Simulation summary

Q: What does HSE06 + SOC give for electrons in Sr2LuNbO6 (space group P21/c)?
A: The peak thermoelectric power factor per relaxation time at room temperature is 24 ×10¹⁰ W/(m K² s), the peak thermoelectric power factor per relaxation time at 600 K is 54 ×10¹⁰ W/(m K² s) and the peak thermoelectric power factor per relaxation time at 900 K is 76 ×10¹⁰ W/(m K² s).

Q: What does r2SCAN + SOC give for conduction electrons in YB₄ (space group P4/mbm, no. 127) (remark: The undoped crystal's own electrons and holes change the coefficient by 10 μV/K or more up to 10²¹ per cm³ at 300 K, up to 10²¹ at 600 K and up to 10²¹ at 900 K, and the second set's often at heavier doping and lower temperature too. Those values, of which some even have their sign reversed, hang on the overlap, and on giving electrons and holes the same relaxation time. r2SCAN can close a real gap. HSE06 gives these bands no gap)?
A: The peak thermoelectric power factor per relaxation time at room temperature is 0.15 ×10¹⁰ W/(m K² s), the peak thermoelectric power factor per relaxation time at 600 K is 0.78 ×10¹⁰ W/(m K² s) and the peak thermoelectric power factor per relaxation time at 900 K is 1.5 ×10¹⁰ W/(m K² s).

Q: What does HSE06 + SOC give for hole transport in RhSnS (space group P2₁/c, no. 14)?
A: The peak thermoelectric power factor per relaxation time at room temperature for a thermopower magnitude of 100 μV/K or more is 11 ×10¹⁰ W/(m K² s).

Task: estimate the HSE06 + SOC result for hole transport in SrTeS₂ (space group C2/c, no. 15).
Answer: peak thermoelectric power factor per relaxation time at room temperature 29 ×10¹⁰ W/(m K² s), peak thermoelectric power factor per relaxation time at 600 K 37 ×10¹⁰ W/(m K² s) and peak thermoelectric power factor per relaxation time at 900 K 40 ×10¹⁰ W/(m K² s)

Task: estimate the HSE06 + SOC result for hole transport in parakeldyshite (Na₂ZrSi₂O₇).
Answer: peak thermoelectric power factor per relaxation time at room temperature 8.7 ×10¹⁰ W/(m K² s) and peak thermoelectric power factor per relaxation time at 600 K 14 ×10¹⁰ W/(m K² s)

Task: estimate the r2SCAN + SOC result for hole transport in Sr2PbO4-type Cd₂SnO₄ (remark: The undoped crystal's own electrons and holes change the coefficient by 10 μV/K or more up to 10¹⁸ per cm³ at 900 K, and the second set's often at heavier doping and lower temperature too. Those values hang on the gap, and on giving electrons and holes the same relaxation time. r2SCAN usually makes a gap too narrow. HSE06 gives these bands a gap of 2.05 eV).
Answer: peak thermoelectric power factor per relaxation time at room temperature 23 ×10¹⁰ W/(m K² s), peak thermoelectric power factor per relaxation time at 600 K 36 ×10¹⁰ W/(m K² s) and peak thermoelectric power factor per relaxation time at 900 K 40 ×10¹⁰ W/(m K² s)

Task: estimate the HSE06 + SOC result for electrons in Ba2LaNbO6 (space group C2/m).
Answer: peak thermoelectric power factor per relaxation time at room temperature for a thermopower magnitude of 100 μV/K or more 17 ×10¹⁰ W/(m K² s)

Task: estimate the r2SCAN + SOC result for hole transport in LiNdGe (space group P6̄2m, no. 189) (remark: The undoped crystal's own electrons and holes change the coefficient by 10 μV/K or more up to 10²⁰ per cm³ at 300 K, up to 10²⁰ at 600 K and up to 10²¹ at 900 K, and the second set's often at heavier doping and lower temperature too. Those values, of which some even have their sign reversed, hang on the overlap, and on giving electrons and holes the same relaxation time. r2SCAN can close a real gap. In the DFT code and without spin-orbit coupling, HSE06 gives these bands no gap).
Answer: peak thermoelectric power factor per relaxation time at room temperature 14 ×10¹⁰ W/(m K² s), peak thermoelectric power factor per relaxation time at 600 K 35 ×10¹⁰ W/(m K² s) and peak thermoelectric power factor per relaxation time at 900 K 47 ×10¹⁰ W/(m K² s)

Task: estimate the HSE06 + SOC result for conduction electrons in ordered Hg₀.₇₅Cd₀.₂₅S (space group I4̄2m, no. 121).
Answer: peak thermoelectric power factor per relaxation time at room temperature 1.1 ×10¹⁰ W/(m K² s), peak thermoelectric power factor per relaxation time at 600 K 3.1 ×10¹⁰ W/(m K² s) and peak thermoelectric power factor per relaxation time at 900 K 5.7 ×10¹⁰ W/(m K² s)

Q: What does r2SCAN + SOC give for conduction electrons in La₃Ga₅SiO₁₄ (space group P3, no. 143)?
A: The peak thermoelectric power factor per relaxation time at room temperature is 2.7 ×10¹⁰ W/(m K² s), the peak thermoelectric power factor per relaxation time at 600 K is 7.3 ×10¹⁰ W/(m K² s) and the peak thermoelectric power factor per relaxation time at 900 K is 12 ×10¹⁰ W/(m K² s).

Q: What does r2SCAN + SOC give for hole transport in laurionite-type Pb(OH)Br?
A: The peak thermoelectric power factor per relaxation time at room temperature is 13 ×10¹⁰ W/(m K² s), the peak thermoelectric power factor per relaxation time at 600 K is 23 ×10¹⁰ W/(m K² s) and the peak thermoelectric power factor per relaxation time at 900 K is 29 ×10¹⁰ W/(m K² s).

Task: estimate the HSE06 + SOC result for conduction electrons in HgIn₄P₄S (space group R3m, no. 160).
Answer: peak thermoelectric power factor per relaxation time at room temperature 1.2 ×10¹⁰ W/(m K² s), peak thermoelectric power factor per relaxation time at 600 K 3.2 ×10¹⁰ W/(m K² s) and peak thermoelectric power factor per relaxation time at 900 K 5.7 ×10¹⁰ W/(m K² s)

Q: What does HSE06 + SOC give for electrons in Rh2UO6 (space group P42/mnm) (remark: The electrons are so heavy that they may hop rather than move in bands, which the calculation assumes)?
A: The peak thermoelectric power factor per relaxation time at room temperature is 11 ×10¹⁰ W/(m K² s), the peak thermoelectric power factor per relaxation time at 600 K is 9.2 ×10¹⁰ W/(m K² s) and the peak thermoelectric power factor per relaxation time at 900 K is 8.8 ×10¹⁰ W/(m K² s).

Task: estimate the HSE06 + SOC result for conduction electrons in SrBiSbO₆ (space group P3̄1c, no. 163).
Answer: peak thermoelectric power factor per relaxation time at room temperature 2.8 ×10¹⁰ W/(m K² s), peak thermoelectric power factor per relaxation time at 600 K 8.1 ×10¹⁰ W/(m K² s) and peak thermoelectric power factor per relaxation time at 900 K 14 ×10¹⁰ W/(m K² s)

Q: What does HSE06 + SOC give for electrons in Sr2CaBN3 (space group P4/mmm)?
A: The peak thermoelectric power factor per relaxation time at room temperature is 2.6 ×10¹⁰ W/(m K² s), the peak thermoelectric power factor per relaxation time at 600 K is 7.0 ×10¹⁰ W/(m K² s) and the peak thermoelectric power factor per relaxation time at 900 K is 16 ×10¹⁰ W/(m K² s).

Q: What does r2SCAN + SOC give for conduction electrons in Sr₂BiAlS₅ (space group Cmc2₁, no. 36)?
A: The peak thermoelectric power factor per relaxation time at room temperature is 8.2 ×10¹⁰ W/(m K² s), the peak thermoelectric power factor per relaxation time at 600 K is 16 ×10¹⁰ W/(m K² s) and the peak thermoelectric power factor per relaxation time at 900 K is 20 ×10¹⁰ W/(m K² s).

Task: estimate the r2SCAN + SOC result for electrons in CaAl2C2 (space group P-3m1) (remark: The undoped crystal's own electrons and holes change the coefficient by 10 μV/K or more up to 10¹⁸ per cm³ at 900 K, and the second set's often at heavier doping and lower temperature too. Those values hang on the gap, and on giving electrons and holes the same relaxation time. r2SCAN usually makes a gap too narrow. HSE06 gives these bands a gap of 1.59 eV).
Answer: peak thermoelectric power factor per relaxation time at room temperature 15 ×10¹⁰ W/(m K² s), peak thermoelectric power factor per relaxation time at 600 K 40 ×10¹⁰ W/(m K² s) and peak thermoelectric power factor per relaxation time at 900 K 68 ×10¹⁰ W/(m K² s)

Task: estimate the r2SCAN + SOC result for hole transport in Na₂CO₃ (space group C2/m, no. 12).
Answer: peak thermoelectric power factor per relaxation time at room temperature 11 ×10¹⁰ W/(m K² s), peak thermoelectric power factor per relaxation time at 600 K 23 ×10¹⁰ W/(m K² s) and peak thermoelectric power factor per relaxation time at 900 K 26 ×10¹⁰ W/(m K² s)

Q: What does r2SCAN + SOC give for holes in antiperovskite Sr3SnO (space group Pm-3m) (remark: The undoped crystal's own electrons and holes change the coefficient by 10 μV/K or more up to 10¹⁹ per cm³ at 300 K, up to 10¹⁹ at 600 K and up to 10²⁰ at 900 K, and the second set's often at heavier doping and lower temperature too. Those values hang on the gap, and on giving electrons and holes the same relaxation time. r2SCAN usually makes a gap too narrow. HSE06 gives these bands no gap)?
A: The peak thermoelectric power factor per relaxation time at room temperature is 2.7 ×10¹⁰ W/(m K² s), the peak thermoelectric power factor per relaxation time at 600 K is 11 ×10¹⁰ W/(m K² s) and the peak thermoelectric power factor per relaxation time at 900 K is 22 ×10¹⁰ W/(m K² s).

Task: estimate the r2SCAN + SOC result for electrons in BiNbO4 (space group P-1).
Answer: peak thermoelectric power factor per relaxation time at room temperature 12 ×10¹⁰ W/(m K² s), peak thermoelectric power factor per relaxation time at 600 K 17 ×10¹⁰ W/(m K² s) and peak thermoelectric power factor per relaxation time at 900 K 20 ×10¹⁰ W/(m K² s)

Task: estimate the r2SCAN + SOC result for conduction electrons in MgS (space group R3m, no. 160).
Answer: peak thermoelectric power factor per relaxation time at room temperature 2.2 ×10¹⁰ W/(m K² s), peak thermoelectric power factor per relaxation time at 600 K 6.3 ×10¹⁰ W/(m K² s) and peak thermoelectric power factor per relaxation time at 900 K 19 ×10¹⁰ W/(m K² s)

Q: What does HSE06 + SOC give for holes in Ag2HfAs2O6 (space group C2/m)?
A: The peak thermoelectric power factor per relaxation time at room temperature is 4.3 ×10¹⁰ W/(m K² s), the peak thermoelectric power factor per relaxation time at 600 K is 12 ×10¹⁰ W/(m K² s) and the peak thermoelectric power factor per relaxation time at 900 K is 19 ×10¹⁰ W/(m K² s).

Q: What does HSE06 + SOC give for conduction electrons in ordered CdTe₀.₇₅S₀.₂₅ (space group Pmm2, no. 25)?
A: The peak thermoelectric power factor per relaxation time at room temperature is 1.3 ×10¹⁰ W/(m K² s), the peak thermoelectric power factor per relaxation time at 600 K is 3.6 ×10¹⁰ W/(m K² s) and the peak thermoelectric power factor per relaxation time at 900 K is 6.4 ×10¹⁰ W/(m K² s).

Q: What does r2SCAN + SOC give for conduction electrons in ZnSb₂F₈ (space group C2/m, no. 12)?
A: The peak thermoelectric power factor per relaxation time at room temperature is 16 ×10¹⁰ W/(m K² s), the peak thermoelectric power factor per relaxation time at 600 K is 39 ×10¹⁰ W/(m K² s) and the peak thermoelectric power factor per relaxation time at 900 K is 51 ×10¹⁰ W/(m K² s).